monoclinic ZrVO$_4$ (P2/c), T = 600 K by r²SCAN+U → frequency ω at which the normalized cumulative κ$_L$ of 100 nm grains reaches 50% 122 1/cm, frequency ω at which the normalized cumulative κ$_L$ of 100 nm grains reaches 90% 425 1/cm
orthorhombic YAlO$_3$ (Pnma), (001) biaxial strain, ε = -0.5% by DFT-r2SCAN → reciprocal of the direction-averaged inverse hole effective mass 1.040 m0, E(ε) − E(0) 0.712 meV atom⁻¹, mean in-plane normal stress in the tension-positive convention -1.889 GPa